Calculated properties

When TiTa2Fe8Al in P3m1, trigonal is calculated with r2SCAN, the Ti 3d orbital occupancy per atom is 2.9, the barycentre of the filled part of the Ti 3d band referenced to the Fermi energy is -2.11 eV, the Ta 5d orbital occupancy per atom is 4.1, the barycentre of the filled part of the Ta 5d band referenced to the Fermi energy is -2.69 eV, the Fe 3d orbital occupancy per atom is 6.8 and the barycentre of the filled part of the Fe 3d band referenced to the Fermi energy is -2.60 eV.